DFT results

compound & symmetry & functional & result \\
\hline
CdS₂SeZn₂ & Imm2 & HSE06 & cell volume V (Z = 2) 271.9 Å³; volume per atom 22.66 Å³ \\
BaHgSe₂ & Pmc2₁ & PBEsol & cell volume V (Z = 4) 484.0 Å³ \\